Simulation summary

Task: estimate the r2SCAN+rVV10 result for TiSnO3 in P21/m.
Answer: constant-volume heat capacity (Cv, 50 K) 20.5 J/(mol K), constant-volume heat capacity (Cv, 100 K) 45.5 J/(mol K), constant-volume heat capacity (Cv, 200 K) 79.5 J/(mol K), constant-volume heat capacity (Cv, 298 K) 97.5 J/(mol K), constant-volume heat capacity (Cv, 600 K) 116.0 J/(mol K) and constant-volume heat capacity (Cv, 1000 K) 121.5 J/(mol K)

Task: estimate the r²SCAN result for BaMgZn2Al in I4mm, no. 107.
Answer: energy above the convex hull 96 meV/atom, atomization energy per atom 2.20 eV/atom, DOS at the Fermi level 0.60 per eV per atom, band-structure Sommerfeld coefficient γ_band 7.00 mJ/(mol K²) and D_calc 4.30 g/cc

Task: estimate the r²SCAN result for LaCo2In5 in Immm.
Answer: energy above the convex hull 125 meV/atom, atomization energy per atom 3.35 eV/atom, DOS at the Fermi level 0.47 per eV per atom, band-structure Sommerfeld coefficient γ_band 8.80 mJ/(mol K²) and D_calc 7.92 g/cc

Task: estimate the r2SCAN+U result for CuMg2Co3O8 in R3m, no. 160.
Answer: vibrational entropy S_vib at T = 50 K 6 J/(mol K), vibrational entropy S_vib at T = 100 K 31 J/(mol K), vibrational entropy S_vib at T = 200 K 111 J/(mol K), vibrational entropy S_vib at T = 298 K 195 J/(mol K), vibrational entropy S_vib at T = 600 K 396 J/(mol K) and vibrational entropy S_vib at T = 1000 K 563 J/(mol K)

Task: estimate the r²SCAN result for Y6Ru5Ag in Immm, no. 71.
Answer: energy above the convex hull 21 meV/atom, atomization energy per atom 5.25 eV/atom, DOS at the Fermi level 0.52 per eV per atom, band-structure Sommerfeld coefficient γ_band 14.9 mJ/(mol K²) and D_calc 7.89 g/cc

Q: What does r2SCAN+rVV10 give for SrZrAs2 in P6_3/mmc, no. 194?
A: The energy above the convex hull is 24 meV/atom, the atomization energy per atom is 4.88 eV/atom, the DOS at the Fermi level is 0.15 per eV per atom, the band-structure Sommerfeld coefficient γ_band is 1.48 mJ/(mol K²) and the D_calc is 5.53 g/cc.

Q: What does r²SCAN give for EuBi2O4Br in P4/mmm, no. 123?
A: The constant-volume heat capacity (Cv, 50 K) is 52.8 J/(mol K), the constant-volume heat capacity (Cv, 100 K) is 97.6 J/(mol K), the constant-volume heat capacity (Cv, 200 K) is 149.6 J/(mol K), the constant-volume heat capacity (Cv, 298 K) is 172.8 J/(mol K), the constant-volume heat capacity (Cv, 600 K) is 192.0 J/(mol K) and the constant-volume heat capacity (Cv, 1000 K) is 196.8 J/(mol K).

Q: What does a learned potential, harmonic, on a structure that the potential relaxed and DFT didn't give for KVWO6 in Cc, no. 9?
A: The MLIP ratio of the top to the bottom of the first phonon gap (1 if gapless) is 1.07, the zero-point vibrational energy (ZPVE) from a machine-learning interatomic potential is 69.8 meV/atom and the vibrational entropy at 298 K by a learned potential is 194.4 J/(mol K).

Task: estimate the r²SCAN result for Y2Zr3Ir2 in C2/m.
Answer: energy above the convex hull 85 meV/atom, atomization energy per atom 6.28 eV/atom, DOS at the Fermi level 0.97 per eV per atom, band-structure Sommerfeld coefficient γ_band 16.03 mJ/(mol K²), D_calc 8.60 g/cc and SOC-corrected formation energy -0.624 eV/atom

Q: What does r2SCAN+U give for Ba4Mn3HfO12 in R-3m, no. 166?
A: The vibrational entropy S_vib at T = 50 K is 34 J/(mol K), the vibrational entropy S_vib at T = 100 K is 118 J/(mol K), the vibrational entropy S_vib at T = 200 K is 290 J/(mol K), the vibrational entropy S_vib at T = 298 K is 432 J/(mol K), the vibrational entropy S_vib at T = 600 K is 738 J/(mol K) and the vibrational entropy S_vib at T = 1000 K is 982 J/(mol K).

Task: estimate the r2SCAN+U result for MgFeSiO4 olivine.
Answer: vibrational entropy S_vib at T = 50 K 3.5 J/(mol K), vibrational entropy S_vib at T = 100 K 19.6 J/(mol K), vibrational entropy S_vib at T = 200 K 65.1 J/(mol K), vibrational entropy S_vib at T = 298 K 107.8 J/(mol K), vibrational entropy S_vib at T = 600 K 206.5 J/(mol K) and vibrational entropy S_vib at T = 1000 K 289.1 J/(mol K)

Q: What does r²SCAN give for silver indium tungsten oxide (AgInW2O8) in C2/c, no. 15?
A: The vibrational entropy S_vib at T = 50 K is 24 J/(mol K), the vibrational entropy S_vib at T = 100 K is 76 J/(mol K), the vibrational entropy S_vib at T = 200 K is 176 J/(mol K), the vibrational entropy S_vib at T = 298 K is 258 J/(mol K), the vibrational entropy S_vib at T = 600 K is 436 J/(mol K) and the vibrational entropy S_vib at T = 1000 K is 580 J/(mol K).

Q: What does r²SCAN give for Hf6MnCo5 in Cmmm, no. 65?
A: The energy above the convex hull is 28 meV/atom, the atomization energy per atom is 5.76 eV/atom, the DOS at the Fermi level is 0.47 per eV per atom, the band-structure Sommerfeld coefficient γ_band is 13.3 mJ/(mol K²), the D_calc is 12.44 g/cc and the SOC-corrected formation energy is -0.351 eV/atom.

Task: estimate the r²SCAN result for BaMgO2 in P3_121, no. 152.
Answer: vibrational entropy S_vib at T = 50 K 9.6 J/(mol K), vibrational entropy S_vib at T = 100 K 29.6 J/(mol K), vibrational entropy S_vib at T = 200 K 67.2 J/(mol K), vibrational entropy S_vib at T = 298 K 97.6 J/(mol K), vibrational entropy S_vib at T = 600 K 159.6 J/(mol K) and vibrational entropy S_vib at T = 1000 K 209.2 J/(mol K)

Q: What does r²SCAN give for BaPt2Ga2 in P2_1/c, no. 14?
A: The energy above the convex hull is 0.0 meV/atom, the atomization energy per atom is 4.74 eV/atom, the DOS at the Fermi level is 0.38 per eV per atom, the band-structure Sommerfeld coefficient γ_band is 4.50 mJ/(mol K²), the D_calc is 9.67 g/cc and the SOC-corrected formation energy is -0.897 eV/atom.

Q: What does r²SCAN give for Y2Ni6Ga in C2/m, no. 12?
A: The energy above the convex hull is 59 meV/atom, the atomization energy per atom is 4.71 eV/atom, the DOS at the Fermi level is 0.53 per eV per atom, the band-structure Sommerfeld coefficient γ_band is 11.16 mJ/(mol K²) and the D_calc is 7.67 g/cc.

Q: What does r²SCAN give for orthorhombic nickel monogermanide (NiGe)?
A: The vibrational entropy S_vib at T = 50 K is 3.8 J/(mol K), the vibrational entropy S_vib at T = 100 K is 17.0 J/(mol K), the vibrational entropy S_vib at T = 200 K is 42.4 J/(mol K), the vibrational entropy S_vib at T = 298 K is 60.4 J/(mol K), the vibrational entropy S_vib at T = 600 K is 93.8 J/(mol K) and the vibrational entropy S_vib at T = 1000 K is 119.0 J/(mol K).

Task: estimate the r²SCAN result for Ca2FeN2 in C2/m, no. 12.
Answer: vibrational entropy S_vib at T = 50 K 4.5 J/(mol K), vibrational entropy S_vib at T = 100 K 23.5 J/(mol K), vibrational entropy S_vib at T = 200 K 68.5 J/(mol K), vibrational entropy S_vib at T = 298 K 106.0 J/(mol K), vibrational entropy S_vib at T = 600 K 183.5 J/(mol K) and vibrational entropy S_vib at T = 1000 K 245.0 J/(mol K)

Q: What does r²SCAN give for BaPt4Ge4 in I4/m, no. 87?
A: The energy above the convex hull is 23 meV/atom, the atomization energy per atom is 5.13 eV/atom, the DOS at the Fermi level is 0.29 per eV per atom, the band-structure Sommerfeld coefficient γ_band is 6.21 mJ/(mol K²), the D_calc is 11.02 g/cc and the SOC-corrected formation energy is -0.626 eV/atom.

Q: What does r²SCAN give for Sr10MgRu4O20 in I4/m, no. 87?
A: The constant-volume heat capacity (Cv, 50 K) is 133 J/(mol K), the constant-volume heat capacity (Cv, 100 K) is 354 J/(mol K), the constant-volume heat capacity (Cv, 200 K) is 606 J/(mol K), the constant-volume heat capacity (Cv, 298 K) is 718 J/(mol K), the constant-volume heat capacity (Cv, 600 K) is 826 J/(mol K) and the constant-volume heat capacity (Cv, 1000 K) is 854 J/(mol K).

Task: estimate the r²SCAN result for KBiO2 in C2/c, no. 15.
Answer: constant-volume heat capacity (Cv, 50 K) 27.2 J/(mol K), constant-volume heat capacity (Cv, 100 K) 52.0 J/(mol K), constant-volume heat capacity (Cv, 200 K) 76.8 J/(mol K), constant-volume heat capacity (Cv, 298 K) 87.2 J/(mol K), constant-volume heat capacity (Cv, 600 K) 96.0 J/(mol K) and constant-volume heat capacity (Cv, 1000 K) 98.4 J/(mol K)

Task: estimate the r²SCAN result for MnCo2Ga3 in P4/mmm.
Answer: energy above the convex hull 51 meV/atom, atomization energy per atom 3.71 eV/atom, DOS at the Fermi level 0.44 per eV per atom, band-structure Sommerfeld coefficient γ_band 6.30 mJ/(mol K²) and D_calc 8.52 g/cc

Q: What does r2SCAN+rVV10 give for a-AsTeSe (atomic ratio As:Te:Se = 38:25:37) (remark: a learned potential made the glass)?
A: The vibrational entropy at 300 K is 5.33 k_B per atom and the zero-point energy per atom is 23.6 meV/atom.

Q: What does PBEsol+DMFT give for TiReSeTe3 in P3m1 (on the lattice of TiZrSeTe3)?
A: The electronic specific-heat coefficient γ is 7.074 mJ/(mol K²).